Calculated properties

We ran DFT (r2SCAN) on Nb5MoSb2 (space group P-4m2) and found that its mean Bader charge (Nb) is 0.47 e, its mean Bader charge (Mo) is -0.27 e and its mean Bader charge (Sb) is -1.04 e. When Ni₂Y₃Ge₇ (space group Cmmm) is calculated with DFT (r2SCAN), the mean Bader charge (Y) is 1.66 e, the mean Bader charge (Ni) is -0.52 e and the mean Bader charge (Ge) is -0.56 e. When PdCuAg₂Cl₆ (space group P1) is calculated with r2SCAN+U+rVV10, the mean Bader charge (Ag) is 0.63 e, the mean Bader charge (Cu) is 0.95 e, the mean Bader charge (Pd) is 0.69 e and the mean Bader charge (Cl) is -0.48 e. When Sr5Ge4 (space group Pnma) is calculated with DFT (r2SCAN), the mean Bader charge (Sr) is 1.31 e and the mean Bader charge (Ge) is -1.64 e. We ran DFT (r2SCAN) on FeYLa₂Sr (space group P4/mmm) and found that its mean Bader charge (Sr) is 0.95 e, its mean Bader charge (La) is 0.43 e, its mean Bader charge (Y) is 0.42 e and its mean Bader charge (Fe) is -2.18 e. We ran DFT (r2SCAN) on GaPtCr (space group Cm) and found that its mean Bader charge (Cr) is 0.72 e, its mean Bader charge (Pt) is -1.15 e and its mean Bader charge (Ga) is 0.43 e. We ran DFT (r2SCAN) on Mo₈W₃V (space group Immm) and found that its mean Bader charge (V) is 0.81 e, its mean Bader charge (W) is -0.17 e and its mean Bader charge (Mo) is -0.04 e. We ran r2SCAN+rVV10 on Cs₅SbSe₄Cl₂ (space group Amm2) and found that its mean Bader charge (Cs) is 0.82 e, its mean Bader charge (Sb) is 1.25 e, its mean Bader charge (Se) is -0.91 e and its mean Bader charge (Cl) is -0.86 e. When Ir₃Sc₂Y (space group P4/mmm) is calculated with DFT (r2SCAN), the mean Bader charge (Y) is 1.66 e, the mean Bader charge (Sc) is 1.64 e and the mean Bader charge (Ir) is -1.65 e. We ran DFT (r2SCAN) on Zn₁₂Pd₅La₂ (space group R-3m) and found that its mean Bader charge (La) is 1.50 e, its mean Bader charge (Pd) is -0.60 e and its mean Bader charge (Zn) is 0.00 e. When Y2RhAl (space group P21/m) is calculated with DFT (r2SCAN), the mean Bader charge (Y) is 1.51 e, the mean Bader charge (Rh) is -2.59 e and the mean Bader charge (Al) is -0.42 e. We ran DFT (r2SCAN) on Pd₃MgAs (space group C2/m) and found that its mean Bader charge (Mg) is 1.62 e, its mean Bader charge (Pd) is -0.48 e and its mean Bader charge (As) is -0.19 e. When Ti₂Mn₂BaO₇ (space group Imm2) is calculated with r2SCAN+U, the mean Bader charge (Ba) is 1.62 e, the mean Bader charge (Mn) is 1.50 e, the mean Bader charge (Ti) is 2.30 e and the mean Bader charge (O) is -1.32 e. We ran r2SCAN+rVV10 on Cs5Ti2S6 (space group C2/c) and found that its mean Bader charge (Cs) is 0.81 e, its mean Bader charge (Ti) is 1.71 e and its mean Bader charge (S) is -1.24 e. When IrCr₂MnO₈ (space group Cmmm) is calculated with r2SCAN+U, the mean Bader charge (Mn) is 2.05 e, the mean Bader charge (Cr) is 2.03 e, the mean Bader charge (Ir) is 2.06 e and the mean Bader charge (O) is -1.02 e. When CoZn₃O₄ (space group Pmn2₁) is calculated with r2SCAN+U, the mean Bader charge (Zn) is 1.28 e, the mean Bader charge (Co) is 1.32 e and the mean Bader charge (O) is -1.29 e.